DFT results

Q: What does r²SCAN+rVV10 give for cubic InP(111)B covered by orthorhombic BiF3(100)?
A: The work of separation per unit area is 1.02 J/m², the d_min (film–substrate) is 2.12 angstrom and the interfacial dipole energy is -0.627 eV.